* SrAl2Se4 in I-4, No. 82: r²SCAN+rVV10 conventional cell volume (14 atoms) 380.0 Å³
* W3MoTe12O48 in P-1, No. 2: r²SCANh cell volume (64 atoms) 746.9 Å³
* Ta3CN2 in Amm2: PBE unit cell volume 279.0 Å³, number of atoms in the cell 24
* MgPt2Ga in I4/mmm, No. 139: SCAN+rVV10 unit-cell volume (8 atoms) 114.9 Å³
* DyRu2Si2 in Fmmm, No. 69: PET-OMat-S (machine-learned potential) unit cell volume 333.6 Å³, number of atoms in the cell 20
* Zn2SiGeP4 in Pc: PET-OMat-S+D3(BJ) (machine-learned potential) volume of the unit cell 307.3 Å³, number of formula units Z 2
* Sr3Cu2Ge3 in Cmcm, No. 63: r2SCAN volume of the unit cell 787.0 Å³, number of atoms in the cell 32, volume per atom 24.59 Å³
* Zn4HgS2Te3 in Cm, No. 8: MACE-MPA-0 (machine-learned potential) cell volume 538.6 Å³, number of atoms in the cell 20
* WO2Cl in P4/mmm, No. 123: PW91 volume of the unit cell (4 atoms) 71.36 Å³, volume per atom 17.84 Å³
* Sc5BN6 in R32: PBEsol unit-cell volume (hexagonal axes, 36 atoms) 440.3 Å³
* hexagonal MnInO3 in P6_3cm, No. 185: r²SCAN+U unit cell volume 347.4 Å³, number of atoms in the cell 30
* Sc3GaN4 in C2/m, No. 12: PET-OMat-S+D3(BJ) (machine-learned potential) conventional cell volume 348.5 Å³, number of formula units Z 4, volume per atom 10.89 Å³
* MgRu2Ir3 in Pmn21: r2SCAN unit cell volume (Z = 2) 169.7 Å³, volume per atom 14.14 Å³
* KLaNb2O6 in P4/mmm, No. 123: SevenNet-l3i5 (machine-learned potential) unit cell volume 136.3 Å³, number of atoms in the cell 10, volume per atom 13.63 Å³
* Ge2Sb2Se5 in P-3m1: rev-vdW-DF2 volume of the unit cell (9 atoms) 226.3 Å³
* Ag3Cu2 in C2/m, No. 12: EAM (force field) unit cell volume 153.9 Å³, number of formula units Z 2